At the PBEsol level, Ni2Cu2TiLa [P-3m1, No. 164] shows a cell volume (6 atoms) of 96.65 Å³.
At the r2SCAN level, Pt3Ta [Pmmn, No. 59] shows a cell volume of 124.7 Å³ and a number of formula units Z of 2.
According to PBEsol, GaPt2Mg4Si [P-6m2, No. 187] has a cell volume (8 atoms) of 137.2 Å³.
According to r2SCANh, TaLaO4 [Pbca, No. 61] has a cell volume of 661.9 Å³ and a number of formula units Z of 8.
At the rMS-RPBEl level, CsAsO2 [P3_121, No. 152] shows a cell volume (12 atoms) of 325.5 Å³ and a volume per atom of 27.13 Å³.
According to r2SCAN, SnZn3Ir5Mn [R3m, No. 160] has a cell volume (hexagonal axes, Z = 3) of 428.4 Å³.
According to PET-OMat-S (machine-learned potential), WSb2 [Pnnm, No. 58] has a cell volume of 141.5 Å³, a number of formula units Z of 2 and a volume per atom of 23.58 Å³.
At the r2SCAN level, WNb [Pm-3m, No. 221] shows a cell volume of 33.66 Å³ and a number of formula units Z of 1.
At the PBEsol level, Ti2ZrMoHfN5 [Cm, No. 8] shows a cell volume (Z = 2) of 207.9 Å³.
At the PET-OMat-S (machine-learned potential) level, SrBa3Ge2S8 [Pm, No. 6] shows a cell volume (14 atoms) of 395.4 Å³.
At the PBE level, PtPdGe2 [Pmn2_1, No. 31] shows a cell volume (8 atoms) of 135.7 Å³.
At the PBEsol level, Sc4BN5 [C2/m, No. 12] shows a cell volume (Z = 2) of 204.5 Å³.